Computed values

half-Heusler ZrNiSn (space group F-43m)
functional: DFT-LDA
volume of the conventional unit cell (12 atoms): 217.7 Å³

Mg3HgO4 (space group Pmm2, no. 25)
functional: GGA-PBEsol
unit cell volume (8 atoms): 101.3 Å³

CuIn3P2Se2 (space group P-4m2, no. 115)
functional: r2SCAN meta-GGA
cell volume: 201.4 Å³
number of formula units Z: 1

LaCd3InSe5 (space group P3m1, no. 156)
functional: r2SCAN meta-GGA
unit cell volume (10 atoms): 301.6 Å³

Ru4Co5Ni (space group P-6m2, no. 187)
functional: MACE-MPA-0 (machine-learned potential)
unit cell volume (10 atoms): 123.1 Å³

MgZn3O4 (space group Cmcm, no. 63)
functional: GGA-PBEsol
volume of the unit cell: 394.9 Å³
number of formula units Z: 4
volume per atom: 12.34 Å³

Ru3Zn2Ge (space group P2/m, no. 10)
functional: HSE06 hybrid DFT
cell volume V: 80.48 Å³
number of atoms in the cell: 6

Ge3Si2C (space group Imm2, no. 44)
functional: PET-OMAD-S (machine-learned potential)
cell volume: 209.4 Å³
number of formula units Z: 2

ferroelectric LiTaO3
functional: GGA-PBE
volume of the conventional unit cell (hexagonal axes): 325.7 Å³
number of atoms in the cell: 30

TiNi3 (space group I4/mmm, no. 139)
functional: MEAM (force field)
cell volume: 95.96 Å³
number of formula units Z: 2

Mg2ZnO3 (space group Immm, no. 71)
functional: r2SCAN meta-GGA
unit cell volume: 113.0 Å³
number of atoms in the cell: 12

2H beta-GaSe
functional: DFT-LDA
unit-cell volume (Z = 4): 190.4 Å³
volume per atom: 23.80 Å³

LiSr2ScB4O10 (space group P21/c)
functional: r2SCAN meta-GGA
cell volume: 800.6 Å³
number of atoms in the cell: 72

Pt3Ag (space group C2/m)
functional: r2SCAN+D3(BJ)
unit cell volume: 123.2 Å³
number of atoms in the cell: 8

ZrTa2Mo2C5 (space group C2/m, no. 12)
functional: PET-OMat-S (machine-learned potential)
volume of the conventional unit cell (Z = 2): 226.3 Å³

Pd10SeS (space group P-1, no. 2)
functional: MS-B86bl
cell volume: 178.8 Å³
number of formula units Z: 1